HfCuNiAl (space group P63mc) by SOGGA → unit cell volume 114.4 Å³, number of atoms in the cell 8
scandium oxychloride (space group No. 12) by r²SCAN+D3(BJ) → conventional cell volume (Z = 8) 430.4 Å³, volume per atom 17.93 Å³
lanthanum yttrium copper silicide (LaYCu4Si4) (space group No. 65) by HSE → cell volume V 329.3 Å³, number of atoms in the cell 20, volume per atom 16.46 Å³
barium gold antimonide (Ba3Au4Sb2) (space group No. 12) by r²SCAN+rVV10 → volume of the conventional unit cell (Z = 2) 535.1 Å³
intermetallic WAl3 (space group No. 139) by GGA-PBEsol → conventional cell volume (8 atoms) 119.3 Å³, volume per atom 14.92 Å³
potassium tantalum niobium oxide (K3Ta2NbO9) (space group No. 65) by SevenNet-l3i5 (machine-learned potential) → volume of the unit cell 395.4 Å³, number of formula units Z 2, volume per atom 13.18 Å³
ZrPdSn (space group F-43m) by optB88-vdW → cell volume (Z = 4) 262.2 Å³
Cd3S2Se (space group Imm2) by DFT-LDA → unit-cell volume (Z = 2) 297.5 Å³
gallium scandium indium nitride (GaSc6InN8) (space group No. 12) by GGA-PBEsol → volume of the conventional unit cell 358.4 Å³, number of formula units Z 2
hafnium germanate (space group No. 119) by SevenNet-l3i5 (machine-learned potential) → volume of the unit cell (12 atoms) 151.8 Å³
SrCaCu2 (space group P-6m2) by r²SCAN+rVV10 → volume of the conventional unit cell 226.7 Å³, number of formula units Z 2, volume per atom 28.34 Å³
intermetallic LuLaFe4 (space group No. 216) by PET-OMat-S (machine-learned potential) → unit cell volume (Z = 4) 394.3 Å³
Hg2SSe (space group No. 115) by HSE → volume of the conventional unit cell 111.0 Å³, number of atoms in the cell 4
lithium indium tin oxide (LiInSnO4) (space group No. 74) by HSE → cell volume (28 atoms) 355.6 Å³
Ge2BiSb3S8 (space group No. 21) by GGA-PBE → unit cell volume 679.3 Å³, number of atoms in the cell 28
lithium thallium titanium selenide (Li3TlTiSe4) (space group No. 160) by r²SCAN+rVV10 → volume of the conventional unit cell (hexagonal axes) 710.1 Å³, number of formula units Z 3
tin titanium selenide (SnTiSe4) (space group No. 112) by PET-OMat-S (machine-learned potential) → volume of the unit cell (Z = 2) 374.5 Å³, volume per atom 31.21 Å³
silver ruthenium fluoride (AgRuF8) (space group No. 227) by GGA-PBE → unit-cell volume (80 atoms) 1151 Å³
Fe4NiGa2 (space group C2/m) by PET-OMat-S (machine-learned potential) → unit cell volume (14 atoms) 168.7 Å³
niobium tungsten titanium oxide (NbWTiO9) (space group No. 156) by HSE → volume of the unit cell 175.9 Å³, number of formula units Z 1
cubic perovskite lead metastannate by GGA-PBEsol → cell volume V (Z = 1) 67.69 Å³, volume per atom 13.54 Å³
tantalum nitride (Ta2N3) (space group No. 194) by r²SCAN → unit cell volume (Z = 2) 127.2 Å³, volume per atom 12.72 Å³
intermetallic MgHfCo2 (space group No. 225) by DFT-LDA → unit cell volume (16 atoms) 214.8 Å³
Hg2Cd2SeTe3 (space group No. 25) by Stillinger-Weber (force field) → cell volume 258.2 Å³, number of formula units Z 1